[DFT-r2SCAN] orthorhombic Al₃Pd₅ (Pbam), Ga_Al (8-fold site), 1 out of 12: a = 5.382 angstrom, unit-cell parameter b = 10.53 angstrom, c lattice constant = 4.040 angstrom, average nearest-neighbor distance at the 8-coordinate dopant site = 2.565 angstrom, relative change in volume per atom = 0.157 %
[DFT-r2SCAN] Ir2CoGa (P4/mmm): Ir-5d N(EF) per eV per Ir atom = 0.39, Co-3d N(EF) per eV per Co atom = 1.75, Ga-4s N(EF) per eV per Ga atom = 0.029, Ga-4p N(EF) per eV per Ga atom = 0.069
[r2SCAN with HSE06 band edges] BiGaIr2S6 (P21/m), interstitial H: (+/−) charge transition level above the VBM = 1.01 eV, (+/−) charge transition level below the CBM = 0.63 eV
[DFT-r2SCAN] Er2Ni2In (P4/mbm) (remark: metallic, and in good metals electrons carry most of the heat): B/G = 2.23, longitudinal sound velocity vL = 3.89 km/s, vt = 2.06 km/s, average sound velocity = 2.30 km/s, θ_Debye = 257 K, lower limit of lattice thermal conductivity = 0.62 W/(m K)
[r2SCAN+rVV10] γ-glycine (Gly): first-order pressure coefficient of the electronic gap = -36.7 meV/GPa, computed volume deformation potential of the band gap aV = 1.15 eV, computed dE_g^dir/d ln V = 1.04 eV, bulk modulus (K) = 31.2 GPa
[DFT-r2SCAN] ZrTiMo14 (Cmmm): DOS(EF) = 0.50 per eV per atom
[r2SCAN+rVV10 with HSE06 band edges] CsSCN (Pnma), interstitial H, in the growth that favours it most: ΔEf(q = +1) with the Fermi energy at the VBM = -0.49 eV, ΔEf(q = 0) with the Fermi energy at the VBM = 2.20 eV, ΔEf(q = -1) with the Fermi energy at the VBM = 5.02 eV
[DFT-r2SCAN] monoclinic Zn₂PtNi₂ (C2/m): perceptual lightness L* = 81, CIELAB a* (+ red, − green) = 1, b* = 3, chroma C* = 3
[DFT-HSE06] trigonal Cd₂RaSb₂ (P3̄m1), In_Cd, 1 out of 12: computed energy gap between occupied and unoccupied states = 0.000 eV
[DFT-r2SCAN] Sr2PtCuP2 (P-6m2): Sr-4d N(EF) per eV per Sr atom = 0.13, Pt-5d N(EF) per eV per Pt atom = 0.36, Cu-3d N(EF) per eV per Cu atom = 0.12, P-3p N(EF) per eV per P atom = 0.33
[DFT-HSE06] Pt15OsSe16 (Fmm2): computed bandgap energy = 0.8 eV
[r2SCAN+rVV10] Hg3BeSe4 (I-42m): shear modulus of elasticity = 18.6 GPa, E = 50.5 GPa, negative ratio of transverse to axial strain = 0.36, volumetric mass density = 7.59 g/cc, bulk modulus (K) = 59.2 GPa, universal elastic anisotropy index = 0.80